| compound | symmetry | system | theory | result | measured |
|---|---|---|---|---|---|
| monoclinic Pb6 S1 Se1 Te4 | Cm | biaxial ε∥ = -1%, (100) plane | HSE06 | calculated minimum vertical band gap 0.940 eV; strain energy per atom 2.024 meV atom⁻¹; average of the two in-plane principal stresses (tension taken as positive) -1.016 GPa | - |
| tetragonal Cs1 Na1 O4 Os1 | I-4 | (100) in-plane biaxial strain of -1.5%, no out-of-plane cell relaxation | DSH | calculated minimum vertical band gap 5.109 eV | - |
| Ca6S5Te | C2/m | - | GW (G0W0 from r2SCAN) | calculated minimum vertical band gap 4.356 eV | - |
| tetragonal Ba1 Ga1 In1 S4 | P4/nbm | - | PBEsol | calculated minimum vertical band gap 2.602 eV | - |
| HgIn2PbCl4 | C2/m | - | SOGGA | calculated minimum vertical band gap 1.230 eV | - |
| monoclinic Cu4 K1 Nb2 S8 Tl1 | Pm | - | DD-RSH-CAM+SOC | calculated minimum vertical band gap 3.061 eV | - |
| tetragonal BiOBr | - | biaxial ε∥ = -4.5%, (001) plane | LDA | calculated minimum vertical band gap 3.083 eV | unstrained BiOBr (P4/nmm): smallest direct gap 3.0 eV (293 K, optical absorption) |
| cubic ordered BaZr₀.₅Ti₀.₅S₃ | Fm-3m | - | HLE17 | calculated minimum vertical band gap 0.320 eV | - |
| monoclinic Mg2 N3 Ta1 | C2/c | uniaxial strain ∥ [010]: +1.5% | PBEsol | calculated minimum vertical band gap 2.320 eV | - |
| orthorhombic S2 Te1 Zn3 | I2₁2₁2₁ | (001) in-plane biaxial strain of +3%, no out-of-plane cell relaxation | HISS | calculated minimum vertical band gap 2.202 eV | - |
| orthorhombic CaGeO₃ perovskite | - | biaxial ε∥ = -2.25%, (100) plane | evGW0@PBEsol | calculated minimum vertical band gap 4.946 eV | - |
| orthorhombic ordered Ba₀.₂₅Ca₀.₇₅O | Cmmm | - | HSE12s | calculated minimum vertical band gap 4.624 eV | - |